ordered In0.5Al0.5Sn in P4/mmm; DFT (LDA); lowest zone-center optical phonon frequency (negative if imaginary): 44.91 cm⁻¹
ScY3As4 in Cmmm; DFT (r2SCAN); ε2^inter(3 eV): 10; ε2^inter(5 eV): 8.5
Th2SnPbS6 in P-1, 2 + 2 superlattice; DFT (PBEsol); formation enthalpy: -1.40 eV per atom
AgMgC2O6 in P-1, 600 K; DFT (r2SCAN); a-axis lattice thermal conductivity of a single 100 nm grain: 3.6 W/mK; phonon thermal conductivity in the b direction inside one 100 nm grain: 2.7 W/mK; phonon thermal conductivity in the c direction inside one 100 nm grain: 2.5 W/mK
Ccce AuSn4(110) on R-3m NaN3(01-12); r2SCAN+rVV10 with HSE06 band edges (remark: this method failed a lab check: a barrier's change between two metals on one substrate); n-type Schottky barrier: 3.21 eV; p-type Schottky barrier: 2.03 eV
CaPdZn in P-62m; DFT (r2SCAN); volume-normalised absorption cross-section of a small spherical particle in water over 400–700 nm: 31 μm²/μm³; volume-normalised absorption cross-section of a small spherical particle in water over 700–1350 nm: 3.8 μm²/μm³
ordered TlTe0.5S1.5 in Pnma; r2SCAN+rVV10 shifted to the HSE06 gap; refractive index along the a axis at 589 nm: 3.53; RI at 589 nm (along b): 4.00; refractive index along the c axis at 589 nm: 3.64
rhombohedral LiNbO3(11-20)/tetragonal MgAs4(103) interface; r2SCAN+rVV10 with HSE06 band edges; valence-band offset (LiNbO3 minus MgAs4): -3.80 eV; conduction-band offset (LiNbO3 minus MgAs4): -0.164 eV
AgZnTa in P4/nmm; DFT (PBEsol); lowest zone-center optical phonon frequency (negative if imaginary): 55.26 cm⁻¹
SnTiCa2Si2O10 in P-1, 300 K; DFT (r2SCAN); a-axis lattice thermal conductivity: 2.9 W/mK; κL,b: 3.1 W/mK; c-axis phonon thermal conductivity kph: 2.3 W/mK
InPdLa2O6 in P21/c; DFT (r2SCAN); bulk/shear modulus ratio: 2.94; longitudinal sound velocity: 5.59 km/s; transverse acoustic velocity: 2.70 km/s; Debye sound velocity vD: 3.04 km/s; Debye temperature (ΘD): 379 K; κ_min: 1.1 W/mK
BaPdSe2O6 in C2/c; DFT (r2SCAN); G-modulus: 13.6 GPa; tensile modulus: 36.9 GPa; Poisson's ratio (μ): 0.35; ρ: 4.78 g/cm^3; bulk modulus under hydrostatic loading: 35.5 GPa; A^U: 4.3
RbV(SO4)2 in R-3; r2SCAN+U; highest phonon frequency ω_max: 1279 cm⁻¹; average phonon frequency ⟨ω⟩: 487 cm⁻¹; Debye temperature from the first moment of the phonon density of states: 935 K; widest gap in the phonon density of states: 316 cm⁻¹; zero-point energy (ZPE): 90.6 meV/atom; cv at 298 K: 0.595 J/(g K)
MnZnMg6O8 in P4/mmm; PBEsol+DMFT at 600 K, paramagnetic; maximum DMFT instantaneous local moment √⟨m_z²⟩: 4.83 μ_B; maximum persistent local magnetic moment along one axis in the paramagnetic state (DMFT): 4.81 μ_B; paramagnetic DFT+DMFT gap: 2.83 eV
Pb15TiO17 in Pmm2; r2SCAN+rVV10; G-modulus: 21.8 GPa; tensile modulus: 55.2 GPa; Poisson's ratio (μ): 0.27; ρ: 9.25 g/cm^3; bulk modulus under hydrostatic loading: 29.1 GPa; A^U: 5.1
tetragonal PdSe(110)/monoclinic HgCdO2(11-1) interface; r2SCAN+rVV10 with HSE06 band edges; valence-band offset (PdSe minus HgCdO2): 0.49 eV; conduction-band offset (PdSe minus HgCdO2): -0.45 eV